When CuGaI4 [No. 82] is calculated with CHGNet 0.3.0+D3(BJ) (machine-learned potential) (remark: doubtful: it relaxed to a cell whose proportions differ from the given one's by over 8%), the unit cell volume is 404.9 Å³, the number of atoms in the cell is 12 and the volume per atom is 33.74 Å³.
We ran GGA-PBEsol on IrNi5CuAu [No. 71] and found that its conventional cell volume is 190.0 Å³ and its number of formula units Z is 2.
We ran GGA-PBEsol on β-Ga2O3 and found that its volume of the conventional unit cell (Z = 4) is 211.4 Å³.
When YRuBi [No. 216] is calculated with vdW-DF2, the unit cell volume is 325.9 Å³ and the number of formula units Z is 4.
When V5Si [No. 65] is calculated with GGA-PBEsol, the cell volume (12 atoms) is 153.1 Å³.
We ran PET-MAD-S 1.6 (machine-learned potential) on Al3AsSb2 [Imm2] and found that its conventional cell volume (Z = 2) is 326.4 Å³.
We ran HSE06 on Si2O3(SO4) [No. 92] and found that its volume of the unit cell is 602.8 Å³ and its number of atoms in the cell is 40.
When Hf2FeCu [No. 225] is calculated with AM05, the unit cell volume is 248.5 Å³ and the number of atoms in the cell is 16.
When B2NP [No. 187] is calculated with vdW-DF-C09, the cell volume V is 47.14 Å³, the number of formula units Z is 1 and the volume per atom is 11.79 Å³.
We ran GGA-PBEsol on CsCl-type LiPd and found that its cell volume V (2 atoms) is 25.40 Å³.
When CuCd2AlSe4 [I-42m] is calculated with GGA-PBEsol, the cell volume V (16 atoms) is 391.9 Å³.
We ran MACE-MPA-0 (machine-learned potential) on Fe7Pb [No. 139] and found that its volume of the unit cell is 212.3 Å³, its number of atoms in the cell is 16 and its volume per atom is 13.27 Å³.